Crystal & Symmetry & Case & Theory & Remark & Result \\
\hline
Zr on amorphous HfSiO4 & - & - & r2SCAN with HSE06 band edges & a learned potential made the glass; doubtful & hole barrier 4.78 eV \\
MgZr3N & #221 & - & PBEsol+SOC & - & density of states within about 0.2 eV of the Fermi level 0.492 states/eV per atom \\
La8PtAg2 & #12 & - & r2SCAN & - & unscreened plasma energy of free electrons 2.24 eV; least unscreened plasma energy over polarisations 2.01 eV; lowest plasmon 11.12 eV; plasmonic quality −ε1/ε2 at 633 nm 0.58; sunlight absorbed by an opaque piece 33 %; daylight through a 10 nm film 24 % \\
Sr2PdPt & #225 & - & r2SCAN & - & states at the Fermi level 0.11 per eV per atom \\
Ca2ZrO4 & Pbam & Li on Ca's site & HSE06 & further charges may be stable & transition level above valence band (+1/0) 0.47 eV; transition level below conduction band (+1/0) 4.99 eV; transition level above valence band (0/-1) 0.61 eV; transition level below conduction band (0/-1) 4.85 eV \\
SnSe2 & I-42d & - & AMSET (on r2SCAN's bands) & - & mobility of electrons in the photodiode 64.6 cm²/(V s); mobility of holes in the photodiode 11.2 cm²/(V s) \\
BaSrHfZrO6 & P21 & - & r2SCAN & signs depend on the cell's orientation & second-harmonic coefficient (d22) 0.20 pm/V; second-harmonic coefficient (d23) 0.18 pm/V; second-harmonic coefficient (d16) -0.08 pm/V; second-harmonic coefficient (d14) 0.00 pm/V \\
Gd5O4(SeO3)2Br3 & #12 & at a temperature of 300 K & r2SCAN & - & median free path (heat carriers) 3.0 nm; median speed (heat carriers) 2.0 km/s; median lifetime (heat carriers) 1.7 ps \\
Zr2Ni2Sn & P42/mnm & (100) surface, 3.5 Å film & HSE06 & - & work function 3.70 eV \\
B2 EuCd & - & - & PBEsol & - & current weighted mean free path at 300 K 9.0 nm; size of the currents spin polarisation 0.0 % \\
MnSiO3 & #148 & biaxially strained by -0.8% in the (0001) plane & r2SCAN & without LO-TO splitting & top optical phonon 799 cm-1 \\
AgMn(PO4)2(0 0 1) & #12 & terminated by a half-occupied layer of Ag, with O beneath & r2SCAN & - & moment within spheres of topmost atoms (Ag) 0.33 μB; moment within spheres of topmost atoms (Mn) 2.41 μB \\
Ba8LaYO10 & P4 & - & optPBE-vdW & - & density of states within about 0.4 eV of the Fermi level 0.225 states/eV per atom \\
V2FeNiSn2 & #122 & - & MACE-MPA-0 (machine-learned potential) & - & elastic constant C44 23.17 GPa; Poisson's ratio (Hill average) 0.375; longitudinal speed of sound in a polycrystal 4.771 km/s; transverse speed of sound in a polycrystal 2.133 km/s; elastic Debye temperature 280.1 K \\
Ba6RhO2 & P-1 & - & r2SCAN+rVV10 & - & field gradient Vzz (Rh) 2.63 ×10²¹ V/m²; field gradient's asymmetry (Rh) 0.34 \\
Hf2ZrMn & #63 & - & r2SCAN & With all its spins parallel, the crystal lies 21 meV per spin above this order in r2SCAN, which is far less than in the model. So its spins don't follow the model, and none of these values can be relied on & Neel temperature 423 K; mean field temperature 598 K; Curie Weiss temperature 226 K; magnon bandwidth 178 meV; fastest magnon speed 34 km/s \\
LiBaLaS3 & #62 & - & r2SCAN+rVV10 & - & electron density of states mass 0.82 m_e; effective density of conduction states at 300 K 1.9e+19 per cm³; distance to the next conduction band 0.40 eV; hole mass 1.4 m_e; hole density of states mass 1.5 m_e; effective density of valence states at 300 K 4.8e+19 per cm³ \\
Sc2AuZn & #225 & - & r2SCAN & - & mean Bader basin volume (Sc) 11.5 Å³; mean Bader basin volume (Au) 30.8 Å³; mean Bader basin volume (Zn) 22.0 Å³ \\
GaAl5PAs5 & #156 & biaxially strained by -1.2% in the (0001) plane & r2SCAN & without LO-TO splitting & top optical phonon 448 cm-1 \\
K2NbI2Br4 & #12 & - & HSE06 & - & sizes of the largest moments within atomic spheres (Nb) 0.69 μB \\
KCuC2 & #131 & - & r2SCAN & - & energy above hull 261 meV/atom; cohesive energy 4.76 eV/atom; density 2.34 g/cm³ \\
LaZnC & #12 & - & r2SCAN & - & density 5.89 g/cm³; energy above competing phases 25 meV/atom; cohesive energy 4.67 eV/atom; states at Fermi level 0.84 per eV per atom \\
orthorhombic Ta3N5 (001) with a cubic GaSb (110) overlayer & - & - & r2SCAN+rVV10 & - & work of separation 0.679 J/m²; shortest distance across 1.96 Å; interface dipole 0.376 eV \\
Pt2AsTe & #187 & - & r2SCAN & - & energy of formation -0.18 eV/atom \\